Simulation summary

monoclinic lanthanum molybdenum oxide (LaMoO5) (P21/c) / DFT (r2SCAN) / unit-cell volume 458.9 Å³ / number of formula units Z 4 / volume per atom 16.39 Å³
hexagonal LaH2F (P63mc) / DFT (r2SCAN) / unit cell volume 100.7 Å³ / number of atoms in the cell 8 / volume per atom 12.59 Å³
trigonal In6TeSe2S3 (P3m1) / rev-vdW-DF2 / cell volume (12 atoms) 349.9 Å³
ScTi2AsO6 (R3) / SevenNet-l3i5 (machine-learned potential) / volume of the conventional unit cell (hexagonal axes) 368.2 Å³ / number of formula units Z 3 / volume per atom 12.27 Å³